Computed values

* Co2PtTi3 (P4/mmm): DFT-r2SCAN formation energy relative to the convex hull 48 meV/atom, cohesive energy per atom 5.42 eV atom⁻¹, density of states at the Fermi level 0.89 per eV per atom, bare Sommerfeld coefficient 12.54 mJ/(mol K²), density 8.89 g cm⁻³, formation energy per atom including spin-orbit coupling -0.558 eV atom⁻¹
* cation-ordered wurtzite N4WZn3: DFT-r2SCAN equilibrium volume at 300 K 12.29 Å³/atom, theoretical density at a temperature of 300 K 7.37 g cm⁻³, static-lattice bulk modulus 162 GPa, B(0 K) 158 GPa, B(300 K) 156 GPa, Cp at 300 K 151.2 J/(mol K)
* CaMn2Al9 (P6/mmm): DFT-r2SCAN formation energy relative to the convex hull 88 meV/atom, cohesive energy per atom 3.56 eV atom⁻¹, density of states at the Fermi level 0.20 per eV per atom, bare Sommerfeld coefficient 5.5 mJ/(mol K²), density 3.29 g cm⁻³
* C4Nb2Ti3 (C2/m): r2SCAN+DMFT at 600 K with a fixed double counting magnetic-ion PDOS normalized to the total DOS at the poorer DMFT gap edge (0 when the gap is absent or determined by a wide band) 0.00 %, electronic heat capacity coefficient by DMFT 6.75 mJ/(mol K²)